Computed values

tetragonal CuRbC₂ (space group P4₂/mmc) | BEEF-vdW | computed direct gap Eg,dir 2.198 eV
orthorhombic Ir₂ScSi (space group Cmcm) | DFT-r2SCAN | bulk resistivity times mean free path along the axis where the product is largest 22.4 ×10⁻¹⁶ Ω m²